Sc5Ga4Al intermetallic (space group P4/mmm) by r²SCAN → electrons per atom (filled shells, Sc 3d) 1.9, band centre from the Fermi level (filled shells, Sc 3d) -2.01 eV, electrons per atom (filled shells, Ga 4s) 1.2, band centre from the Fermi level (filled shells, Ga 4s) -6.84 eV, electrons per atom (filled shells, Ga 4p) 2.4, band centre from the Fermi level (filled shells, Ga 4p) -2.79 eV
Fe7Rh intermetallic (space group Im-3m) by r²SCAN → density 8.43 g/cm³
CrAu12Zn3 intermetallic (space group P4/mmm) by r²SCAN → calculated band gap 0.00 eV
L12 HfRh3 by r²SCAN → interband ε2 (0.5 eV) 30, interband ε2 (0.75 eV) 30, interband ε2 (1 eV) 58, interband ε2 (1.25 eV) 46, interband ε2 (1.5 eV) 36, interband ε2 (2 eV) 17
Cs3Eu2Cl9 (space group P-3m1) by r²SCAN+rVV10 → electron mass (in the ab plane) 5.1 m_e, electron mass (along c) 6.9 m_e
Ta10AgAu intermetallic (space group C2/m) by GGA-PBEsol → bulk modulus 207 GPa
NaBC6H3F5 (space group P21) by r²SCAN+rVV10 (remark: without LO-TO splitting) → top optical phonon 2413 cm-1
CaGe3S4 (space group Cmcm), p-type carriers by HSE06 + SOC → highest power factor over relaxation time (with a coefficient of at least 100 microvolt per K, 600 K) 6.1 ×10¹⁰ W/(m K² s), highest power factor over relaxation time (with a coefficient of at least 100 microvolt per K, 900 K) 13 ×10¹⁰ W/(m K² s)
C7H10N6O8 (space group C2/c) by r²SCAN+rVV10 → mean Bader charge (C) 1.77 e, mean Bader charge (H) 0.56 e, mean Bader charge (O) -1.25 e, mean Bader charge (N) -1.34 e
Lu2Pt3PdGa2 (space group P3m1) by r²SCAN → volume 18.0 Å³/atom
Ca6Au5Ge (calcium gold germanide) (space group Cmmm), neutral Ca-site vacancy, Wyckoff position 8n (0, 0.33, 0.25), Ca-rich limit by r²SCAN → defect formation energy 2.16 eV
Y2Cu2O5 (yttrium copper oxide) (space group I41/amd) by r²SCAN+U → bulk modulus 145 GPa